{"formula": "Cs2Rb3KBr6", "sg": "Cmmm", "xc": "DFT-LDA", "unit cell volume [Å³]": 781.9, "number of formula units Z": 2, "volume per atom [Å³]": 32.58}
{"formula": "AuCu5Sn6", "sg": "P-3m1", "xc": "DFT (PBEsol)", "unit cell volume (Z = 1) [Å³]": 227.8}
{"formula": "Ca2NpSnN", "sg": "P4/mmm", "xc": "DFT (r2SCAN)", "unit cell volume (Z = 1) [Å³]": 116.3}
{"formula": "InAlO3", "sg": "Cm", "xc": "DFT (PBE)", "unit cell volume [Å³]": 237.1, "number of atoms in the cell": 20}
{"formula": "La2AlGaO6", "sg": "R-3", "xc": "DFT (r2SCAN)", "unit cell volume (hexagonal axes) [Å³]": 340.3, "number of formula units Z": 3}
{"formula": "In4GaP2As3", "sg": "Imm2", "xc": "r²SCAN+rVV10", "unit cell volume [Å³]": 518.7, "number of formula units Z": 2}
{"formula": "MgRuAl", "sg": "I4mm", "xc": "DFT (r2SCAN)", "unit cell volume [Å³]": 92.34, "number of formula units Z": 2}
{"formula": "Ta3TiC2Pb2", "sg": "P3m1", "xc": "PET-OMat-S (machine-learned potential)", "unit cell volume [Å³]": 131.1, "number of formula units Z": 1}
{"formula": "Sn5Si2C", "sg": "P3m1", "xc": "mBEEF", "unit cell volume [Å³]": 209.3, "number of formula units Z": 1, "volume per atom [Å³]": 26.16}
{"formula": "CaPd4Bi2", "sg": "P42/mnm", "xc": "DFT (r2SCAN)", "unit cell volume [Å³]": 290.6, "number of formula units Z": 2}
{"formula": "Sc4Se3Te3", "sg": "Cm", "xc": "DFT-LDA", "unit cell volume (20 atoms) [Å³]": 458.7, "volume per atom [Å³]": 22.93}
{"formula": "In2GeS", "sg": "I-42d", "xc": "DFT (r2SCAN)", "unit cell volume [Å³]": 444.6, "number of formula units Z": 4, "volume per atom [Å³]": 27.79}